r2SCAN meta-GGA gives tetrataenite (FeNi) a shear modulus of 83 GPa and a Young modulus of 219 GPa.
r2SCAN+U gives KNa2FeO3 [Pnma] a shear modulus of 31.9 GPa, a Young modulus of 81.4 GPa, a negative ratio of transverse to axial strain of 0.28, a crystallographic density Dx of 3.05 g cm⁻³, a bulk modulus B of 60.4 GPa and a universal anisotropy index (5G_V/GR + KV/KR − 6) of 0.07.
r2SCAN meta-GGA gives V6MoRu [Amm2] a shear modulus of 54.6 GPa, a Young modulus of 151 GPa, a negative ratio of transverse to axial strain of 0.39, a crystallographic density Dx of 7.74 g cm⁻³, a bulk modulus B of 224 GPa and a universal anisotropy index (5G_V/GR + KV/KR − 6) of 2.3.
r2SCAN meta-GGA gives BaAuAlSn2 [I4mm] a shear modulus of 27.6 GPa, a Young modulus of 71.7 GPa, a negative ratio of transverse to axial strain of 0.30, a crystallographic density Dx of 7.55 g cm⁻³, a bulk modulus B of 59.3 GPa and a universal anisotropy index (5G_V/GR + KV/KR − 6) of 0.73.
r2SCAN meta-GGA predicts that Ca2IrZn3 [P6_3/mmc] has a shear modulus of 33.2 GPa, a Young modulus of 86.8 GPa, a negative ratio of transverse to axial strain of 0.31, a crystallographic density Dx of 7.00 g cm⁻³, a bulk modulus B of 73.9 GPa and a universal anisotropy index (5G_V/GR + KV/KR − 6) of 0.31.
r2SCAN+rVV10 predicts that AgSn2Te4 [R-3m] has a shear modulus of 17.3 GPa, a Young modulus of 44.8 GPa, a negative ratio of transverse to axial strain of 0.30, a crystallographic density Dx of 6.88 g cm⁻³, a bulk modulus B of 33.5 GPa and a universal anisotropy index (5G_V/GR + KV/KR − 6) of 1.1.
r2SCAN meta-GGA predicts that PrAu2Ga2 [P4/nmm] has a shear modulus of 36 GPa and a Young modulus of 98 GPa.
r2SCAN meta-GGA predicts that Sc3Zr4TaN8 [R-3m] has a shear modulus of 173 GPa, a Young modulus of 422 GPa, a negative ratio of transverse to axial strain of 0.22, a crystallographic density Dx of 7.13 g cm⁻³, a bulk modulus B of 255 GPa and a universal anisotropy index (5G_V/GR + KV/KR − 6) of 0.12.
r2SCAN meta-GGA predicts that Sr2NH (strontium nitride hydride) [R-3m] has a shear modulus of 31.4 GPa, a Young modulus of 76.1 GPa, a negative ratio of transverse to axial strain of 0.21, a crystallographic density Dx of 3.99 g cm⁻³, a bulk modulus B of 42.1 GPa and a universal anisotropy index (5G_V/GR + KV/KR − 6) of 0.42.
r2SCAN meta-GGA predicts that ThBC [P4_122] has a shear modulus of 76.9 GPa, a Young modulus of 194 GPa, a negative ratio of transverse to axial strain of 0.26, a crystallographic density Dx of 9.29 g cm⁻³, a bulk modulus B of 134 GPa and a universal anisotropy index (5G_V/GR + KV/KR − 6) of 0.76. Measurements on it find a density of 9.47 g/cm³ (from unit cell).
r2SCAN meta-GGA gives Ba2NiZn [Amm2] a shear modulus of 8 GPa and a Young modulus of 18 GPa.
r2SCAN meta-GGA gives La2PtAl3 [R-3m] a shear modulus of 44.5 GPa, a Young modulus of 114 GPa, a negative ratio of transverse to axial strain of 0.28, a crystallographic density Dx of 7.24 g cm⁻³, a bulk modulus B of 88.2 GPa and a universal anisotropy index (5G_V/GR + KV/KR − 6) of 0.19.
r2SCAN meta-GGA gives CaMgSc4O8 [R3m] a shear modulus of 68.9 GPa, a Young modulus of 179 GPa, a negative ratio of transverse to axial strain of 0.30, a crystallographic density Dx of 3.51 g cm⁻³, a bulk modulus B of 148 GPa and a universal anisotropy index (5G_V/GR + KV/KR − 6) of 0.25.
r2SCAN meta-GGA gives Ca2Rh2Cu [Immm] a shear modulus of 34.3 GPa, a Young modulus of 90.6 GPa, a negative ratio of transverse to axial strain of 0.32, a crystallographic density Dx of 5.86 g cm⁻³, a bulk modulus B of 79.3 GPa and a universal anisotropy index (5G_V/GR + KV/KR − 6) of 0.72.
r2SCAN meta-GGA gives CaPdIn4 [Pmma] a shear modulus of 23 GPa and a Young modulus of 61 GPa.
r2SCAN meta-GGA gives ScV4C4H [I4/m] a shear modulus of 157 GPa and a Young modulus of 382 GPa.